Computed values

We ran r²SCAN+rVV10 on Sr2TeS (space group P63/mmc) and found that its ΔEf is -2.20 eV atom⁻¹. When monoclinic Mg2PtGa6 (space group C2/m, #12) is calculated with DFT-r2SCAN, the Pt 5d PDOS at EF (states/eV/Pt atom) is 0.23, the Ga 4s PDOS at EF (states/eV/Ga atom) is 0.099 and the Ga 4p PDOS at EF (states/eV/Ga atom) is 0.26. We ran r²SCAN+rVV10 on monoclinic KSnS4 (space group P2_1/c, #14) and found that its calculated minimum direct band gap is 1.74 eV and its calculated energy gap including spin-orbit interaction is 1.69 eV. Experimentally, it has a band gap of 2.16 eV (monoclinic) and a band gap of 2.08 eV (monoclinic). When hexagonal Nb2Mn3Ni (space group P6_3/mmc, #194) is calculated with DFT-r2SCAN, the elastic shear modulus is 94 GPa and the E is 228 GPa. We ran HSE06+D3 on a two-dimensional structure of trigonal HfP2O6F2 (space group P-3m1, #164) (3-layer-thick film) and found that its calculated direct band gap is 6.768 eV. When hexagonal KNbS2 (space group P6_3/mmc, #194) is calculated with DFT-r2SCAN, the constant-volume specific heat (Cv, 298 K) is 0.453 J/g·K. When rhombohedral TlRh(CO3)2 (space group R-3, #148) is calculated with r²SCAN shifted to the HSE06 gap, the ordinary index no at 589 nm (E ⊥ c) is 2.20 and the refractive index n in the crystallographic c direction at λ = 589 nm is 1.88. When RbMgTlF4 (space group I4mm) is calculated with optB88-vdW, the harmonic average of the effective mass of holes over crystal directions is 1.234 m₀.